Computed values

GeIrMn (space group P4/nmm) by r2SCAN → volume of the unit cell (6 atoms) 96.48 Å³
C2HfSi (space group Pm) by PBE → volume of the unit cell 248.8 Å³, number of formula units Z 5
Li3Y2As2P (space group P-3m1) by r2SCAN+rVV10 → volume of the unit cell (8 atoms) 151.5 Å³
NZr2 (space group I4_1/amd) by MACE-MPA-0 (machine-learned potential) → volume of the unit cell 195.4 Å³, number of atoms in the cell 12
CHf2 (space group P-3m1) by PET-OMat-S (machine-learned potential) → volume of the unit cell (3 atoms) 49.70 Å³, volume per atom 16.57 Å³
alpha-Ti (space group P63/mmc) by CHGNet 0.3.0 (machine-learned potential) → volume of the unit cell (2 atoms) 34.87 Å³
MoO5W (space group I4mm) by PET-OMat-S (machine-learned potential) → volume of the unit cell (14 atoms) 261.4 Å³
C20H28Se4 (space group P-1) by HSE06+D3 → volume of the unit cell 520.5 Å³, number of formula units Z 1
BeTe4Zn3 (space group P-43m) by HSE06 → volume of the unit cell (Z = 1) 217.6 Å³
AgAuMn3 (space group P4/nmm) by r2SCAN → volume of the unit cell (10 atoms) 158.6 Å³
CsGaTe2 (space group C2/c) by PET-OMAD-S (machine-learned potential) → volume of the unit cell (16 atoms) 623.0 Å³, volume per atom 38.94 Å³
Cu2Ge2STe3 (space group R3m) by MACE-MPA-0 (machine-learned potential) → volume of the unit cell (hexagonal axes, 24 atoms) 527.3 Å³, volume per atom 21.97 Å³
MgSeSn (space group P-3m1) by r2SCAN+rVV10 → volume of the unit cell 2176 Å³, number of formula units Z 26
As3Lu2Ni14 (space group R32) by r2SCAN → volume of the unit cell (hexagonal axes) 710.2 Å³, number of atoms in the cell 57, volume per atom 12.46 Å³
CuPbSr (space group P6_3/mmc) by PBEsol → volume of the unit cell 157.3 Å³, number of atoms in the cell 6, volume per atom 26.22 Å³
Ga5ReTi2 (space group P4/mmm) by r2SCAN → volume of the unit cell (Z = 1) 121.1 Å³
S3V (space group P2_1/m) by r2SCAN+rVV10 → volume of the unit cell (Z = 2) 142.5 Å³
beryllium (Be) (space group P6_3/mmc) by PBEsol+D3(BJ) → volume of the unit cell 15.02 Å³, number of atoms in the cell 2
BiCu2In3 (space group Fmm2) by PBEsol → volume of the unit cell (Z = 4) 487.1 Å³
sodium bismuth sulfide (NaBiS2) (space group R-3m) by PBE → volume of the unit cell (hexagonal axes) 293.5 Å³, number of formula units Z 3
Si4Sn (space group Imm2) by PET-MAD-S 1.6 (machine-learned potential) → volume of the unit cell 454.6 Å³, number of atoms in the cell 20
NbMoW5 (space group Cm) by PBEsol (remark: doubtful: it relaxed to a cell whose proportions differ from the given one's by over 8%) → volume of the unit cell (Z = 2) 222.1 Å³
TaIrSi (space group F-43m) by LDA → volume of the unit cell (12 atoms) 203.0 Å³
HgSe2Zn (space group P3m1) by PBE → volume of the unit cell (4 atoms) 109.8 Å³